tantalum hemicarbide (0001)/calcium magnesium nitride (0001), fit 2 / r²SCAN+rVV10 with HSE06 band edges (remark: this method failed a lab check: a barrier's change between two metals on one substrate) / electron barrier height 2.26 eV / hole barrier height 1.04 eV
BaLa2Ta2N6 (I4/mmm), at 600 K / DFT (r2SCAN) / a-axis phonon thermal conductivity κ$_{ph}$ 3.6 W/m-K / lattice contribution to the b-axis thermal conductivity 3.6 W/m-K / lattice part of the thermal conductivity along c 1.3 W/m-K
Ti$_4$GePN$_2$ (P$\bar{6}$m2, hexagonal) / DFT (r2SCAN) / Ti-3d N(E$_F$) per eV per Ti atom 0.61 / Ge-4s N(E$_F$) per eV per Ge atom 0.025 / Ge-4p N(E$_F$) per eV per Ge atom 0.24 / P-3p N(E$_F$) per eV per P atom 0.065 / N-2p N(E$_F$) per eV per N atom 0.048
Au(001) on LiAlO2(100) (γ-LiAlO2 structure) / r²SCAN+rVV10 / interfacial distance 2.62 Å
YAc$_3$O$_6$ (R$\bar{3}$, rhombohedral) / DFT (r2SCAN) / volume 19.1 Å^3/atom
SrYF$_5$ (C2/c, monoclinic), Br incorporated on the F sublattice (BrF) (2-fold site), 1/20 substitution / WC (remark: doubtful: it includes the strain energy of another functional's geometry) / ΔE$_{sub}$ 3.68 eV
CuAg$_2$Zn$_6$ (Cmmm, orthorhombic) / DFT (r2SCAN) / Cu-3d N(E$_F$) per eV per Cu atom 0.056 / Ag-4d N(E$_F$) per eV per Ag atom 0.041 / Zn-3d N(E$_F$) per eV per Zn atom 0.005
triclinic KZnB₃O₆ (P1̄), at 300 K / DFT (r2SCAN) / cutoff frequency for 50% of the phonon heat transport in 100 nm grains 56 cm⁻¹ / cutoff frequency for 90% of the phonon heat transport in 100 nm grains 173 cm⁻¹
MgNiF$_4$ (I4$_1$md, tetragonal), 600 K / r²SCAN+U / a-axis phonon thermal conductivity κ$_{ph}$ 5.7 W/m-K / lattice contribution to the b-axis thermal conductivity 5.7 W/m-K / lattice part of the thermal conductivity along c 7.9 W/m-K
VIrSi (Pnma, orthorhombic) / DFT (r2SCAN) / average spin moment m$_s$ per V site including the moments it induces 2.03 μ_B
BaSrAu$_3$ (Cmcm, orthorhombic) / DFT (r2SCAN) / Ba-5d N(E$_F$) per eV per Ba atom 0.51 / Sr-4d N(E$_F$) per eV per Sr atom 0.51 / Au-5d N(E$_F$) per eV per Au atom 0.038
Pd9Pt2Au (P4/mmm) / DFT (r2SCAN) / magnetic moment at the Pt site 0.34 μ_B
HfSb2 (P4/nmm), neutral Hf vacancy, 24-atom cell / DFT (r2SCAN) / electronic density of states near the Fermi level (within about 0.4 eV) 0.419 states/eV per atom
ZrCo$_2$Zn (Fm$\bar{3}$m, cubic) / DFT (r2SCAN) (remark: metallic, and in good metals electrons carry most of the heat) / Pugh's ratio B/G 1.90 / speed of sound (longitudinal) 5.21 km s⁻¹ / transverse sound velocity 2.90 km s⁻¹ / average elastic wave velocity v$_m$ 3.23 km s⁻¹ / θ$_D$ 400 K / amorphous limit of the lattice thermal conductivity 1.1 W/m-K
Ta$_2$V$_4$C$_3$ (P3m1, trigonal) / DFT (r2SCAN) / volume 11.9 Å^3/atom
Hf2V2C3N (Pmmm) / PET-OMAD-S (machine-learned potential) / bulk modulus 262 GPa
ordered TaRuGa$_{0.5}$Al$_{0.5}$ (Amm2, orthorhombic) / hybrid DFT (HSE06) / computed E$_g$ 0.00 eV
bilayer with MoTeSe on top of HfSSe / r²SCAN+rVV10 with HSE06 band edges (remark: this method failed a lab check: barrier for holes) / valence band discontinuity ΔE$_v$ (positive if higher in HfSSe) -0.405 eV
monoclinic Sr₃Ac₂UP₆ (C2/m) / r²SCAN+rVV10 shifted to the HSE06 gap / computed absorption edge offset above E$_g$ 0.14 eV / photon energy hν at the 10 per micron onset of direct absorption 1.74 eV / coefficient of direct absorption for 589 nm light 30 per μm / ideal solar cell efficiency for a 0.5 μm thick absorber with direct absorption only 29.0 %
Cs$_2$CaPuCl$_6$ (Fm$\bar{3}$m, cubic) / r²SCAN+rVV10 / computed E$_g$^dir 0.42 eV / computed band gap including spin-orbit coupling 0.10 eV
Ag$_3$VSe$_3$S (R3m, rhombohedral) / r²SCAN+rVV10 and r²SCAN / hole Fröhlich coupling constant 0.291 / hole polaron stabilization energy 6.5 meV / polaron-renormalised hole mass 0.69 m_e / average ħω_LO 22 meV
LaYNBr$_3$ (C2/m, monoclinic) / r²SCAN+rVV10 / minimum Y–N interatomic distance 2.23 Å / minimum La–N interatomic distance 2.43 Å / minimum Y–Br interatomic distance 2.92 Å / minimum La–Br interatomic distance 3.03 Å
calcium orthostannate (101) on top of Ca$_3$AsN(100) / r²SCAN+rVV10 / work of separation (WoS) 1.72 J/m^2 / shortest nearest-neighbor distance across the interface 2.08 Å / interface dipole potential 0.47 eV
monoclinic HfO$_2$ (P2$_1$/c, monoclinic), Al–S defect pair (AlHf–SO) / hybrid DFT (HSE06) (remark: Al_Hf–S_O(+7) has rearranged away from the named sites; the host may rearrange around Al_Hf–S_O(+7); Al_Hf–S_O(+7) may not be converged; the host may rearrange around Al_Hf–S_O(+5); Al_Hf–S_O(+5) may not be converged; a level of Al_Hf–S_O may be missing) / (7+/5+) transition level above the valence band 0.60 eV / (7+/5+) transition level below the conduction band 5.09 eV